According to GGA-PBEsol, ThIr2Si2 in #139 has a magnetic moment of 0.00 μB/atom.

At the r2SCAN+U+rVV10 level, Mn2WBr7 in P2 shows a density of 4.38 g/cm³ and an energy above competing phases of 35 meV/atom.